- monoclinic TlGdSiS₄ (P2₁): r2SCAN+rVV10 net moment per formula unit 0.00 μB
- CuPt-type InAlP₂: r2SCANh net moment per formula unit 0.00 μB
- RbFe4SbO7 (P63mc): PBE+U net moment per formula unit 0.00 μB
- monoclinic lead phosphate (C2): DFT (PBE) net moment per formula unit 0.00 μB
- rhombohedral PrAuO₃ (R3̄c): r2SCAN+SOC (remark: another spin order may be lower) net moment per formula unit 1.92 μB
- tetragonal LaMnAsH (P4/nmm): r2SCAN meta-GGA (remark: the magnetic order is undecided) net moment per formula unit 4.01 μB
- CsCl-type cobalt monosilicide: HSE06 hybrid DFT net moment per formula unit 0.95 μB
- monoclinic MnFeO₃ (P2₁): r2SCAN+U net moment per formula unit 1.5 μB
- orthorhombic Ba₂PdGeSi₂ (Pmm2): r2SCAN+rVV10 net moment per formula unit 0.00 μB
- K3Mn2Cl7 (I4/mmm): r2SCAN+U+rVV10 net moment per formula unit 0.00 μB
- triclinic Tl₂W₂O₇ (P1̄): r2SCAN meta-GGA net moment per formula unit 0.00 μB
- Pb2SbF7 (C2/c): DFT (PBE) net moment per formula unit 0.00 μB